- Ag<sub>2</sub>O<sub>3</sub> (space group #43): PBEsol unit cell volume 493.1 Å³, number of formula units Z 8, volume per atom 12.33 Å³
- Pt<sub>2</sub>PdNiGe<sub>4</sub> (space group #6): PBEsol unit cell volume (Z = 1) 123.0 Å³